Calculated properties

Ta4Cu in I4/m by PBEsol -> DOS near EF (about ±0.2 eV) 1.014 states/eV per atom, Hill shear modulus 46.25 GPa, isotropic Young's modulus in the Voigt–Reuss–Hill (VRH) scheme 128.7 GPa, C11 258.5 GPa, C12 162.4 GPa, C13 171.1 GPa
CdGa2SnO6 in C2/c, (0 0 1) surface plane, t_film = 5.5 Å by MACE-MPA-0 (machine-learned potential) -> surface energy γ 0.66 J m⁻²
YbH2P2O7 in C2/c by r²SCAN -> nearest-neighbour bond length d(H–O) 1.01 Å, nearest-neighbour bond length d(P–O) 1.48 Å, nearest-neighbour bond length d(Yb–O) 2.28 Å
Tl3NpSb3Se8 in R-3m by r2SCAN+rVV10 -> energy above the hull (EAH) 32 meV/atom, cohesive energy 3.41 eV atom⁻¹, density 6.84 g/cm^3, spin-orbit-corrected formation energy per atom -0.587 eV atom⁻¹
Li4PbPdO6 in C2 by r²SCAN -> electric field gradient (EFG) Vzz at lead nuclei 10.8 ×10²¹ V/m², η of the EFG at Pb 0.19
CdZn5S5Te in P3m1, neutral Zn-site vacancy (VZn) (site 1 of 5), 36-atom supercell by r²SCAN -> avg. 1NN radial relaxation around the defect (+ outward, − inward) 0.045 Å, maximum atomic displacement in the host lattice 0.234 Å
ZB InP, Si–Zn complex (SiIn–ZnIn) by r²SCAN -> minimum energy found with respect to the nearest pair for charge 0 and defect–defect distance 5.91 Å 0.05 eV
MgMoTeO6 in P21212, electrons by r2SCAN+SOC -> absolute Seebeck coefficient S(T = 300 K) at doping level N = 1e+18 cm⁻³ -657 μV/K, absolute Seebeck coefficient S(T = 300 K) at doping level N = 1e+19 cm⁻³ -459 μV/K, absolute Seebeck coefficient S(T = 300 K) at doping level N = 1e+20 cm⁻³ -265 μV/K, absolute Seebeck coefficient S(T = 300 K) at doping level N = 1e+21 cm⁻³ -95 μV/K
pharmacolite (CaHAsO4·2H2O) by r²SCAN (remark: signs depend on the cell's orientation) -> SHG coefficient d33 0.76 pm/V, SHG coefficient d31 -0.53 pm/V, SHG coefficient d32 0.38 pm/V, SHG coefficient d11 0.12 pm/V, SHG coefficient d12 -0.11 pm/V, SHG coefficient d13 0.06 pm/V
Ti3MoC3 in Cmcm by r²SCAN -> density 5.81 g/cm^3, E_hull (compound itself excluded from the hull) 79 meV/atom, cohesive energy 6.83 eV atom⁻¹, D(EF) 0.28 per eV per atom
Sc2Ni4ZnGa3 in P-4m2 by r²SCAN -> worst-axis resistivity scaling figure of merit ρ0 × λ 24.5 ×10⁻¹⁶ Ω m²
Rb2MgCdF6 in Fm-3m, +2.25% equibiaxial strain in (001), other strain components zero by vdW-DF-C09 -> calculated Eg 4.91 eV
La3BS6 in Cmc21 by r²SCAN -> electron occupation of the 5d subshell per lanthanum atom 1.7, electron occupation of the 4f subshell per lanthanum atom 0.2, band center ε_4f − E_VBM of occupied La states -1.27 eV, electron occupation of the 2p subshell per boron atom 2.2, electron occupation of the 3p subshell per sulfur atom 4.6, band center ε_3p − E_VBM of occupied S states -1.99 eV
Mg5ZnTe6 in P-31m by r²SCAN -> enthalpy of mixing ΔH_mix from the P63/mmc end members MgTe and ZnTe 11.90 meV/atom
SrZn2F6 in P-31m by r²SCAN -> per-axis rms displacement of Sr atoms from equilibrium at 0 K 0.043 Å, per-axis rms displacement of Zn atoms from equilibrium at 0 K 0.044 Å, per-axis rms displacement of F atoms from equilibrium at 0 K 0.068 Å
C6H8N2O in P21/c by r2SCAN+rVV10 -> electron occupation of the 2p subshell per carbon atom 2.7, band center ε_2p − E_VBM of occupied C states -5.08 eV, electron occupation of the 1s subshell per hydrogen atom 0.6, band center ε_1s − E_VBM of occupied H states -6.06 eV, electron occupation of the 2p subshell per oxygen atom 4.7, band center ε_2p − E_VBM of occupied O states -4.05 eV